Simulation summary

1. Mg15Ti2O14NF4 (Pm): r²SCAN smallest principal plasma frequency ħω_p 0.00 eV, intermediate-to-maximum principal plasma frequency ratio 1, solar absorptance α_s (flat surface) 79 %, quasi-static Q_LSPR (−ε_1/ε_2) at 555 nm 0.00, reflectance at 555 nm 8 %
2. ScZrN2 (P63/mmc), wavelength: 633, thickness: 10: PBEsol smallest principal plasma frequency ħω_p 3.65 eV, intermediate-to-maximum principal plasma frequency ratio 0.70, optical transmission window width above the lowest-energy plasmon 0.20 eV, reflectance at 633 nm 35 %, quasi-static Q_LSPR (−ε_1/ε_2) at 633 nm 0.00, lightness L* 70
3. Y4S5 (I4/m), wavelength: 633, thickness: 10: r²SCAN smallest principal plasma frequency ħω_p 3.79 eV, intermediate-to-maximum principal plasma frequency ratio 0.74, optical transmission window width above the lowest-energy plasmon 0.88 eV, reflectance at 633 nm 39 %, quasi-static Q_LSPR (−ε_1/ε_2) at 633 nm 0.57, lightness L* 39
4. Ca3Ni2Sn7 (Cmmm), wavelength: 555, thickness: 200: PBEsol smallest principal plasma frequency ħω_p 2.83 eV, intermediate-to-maximum principal plasma frequency ratio 0.98, reflectance at 555 nm 52 %, quasi-static Q_LSPR (−ε_1/ε_2) at 555 nm 0.00, lightness L* 78, redness (a*) 0.00
5. Ca5GeSi2 (I4/mcm), wavelength: 555, thickness: 200: PBEsol smallest principal plasma frequency ħω_p 0.84 eV, intermediate-to-maximum principal plasma frequency ratio 1, reflectance at 555 nm 58 %, quasi-static Q_LSPR (−ε_1/ε_2) at 555 nm 0.14, lightness L* 80, redness (a*) -1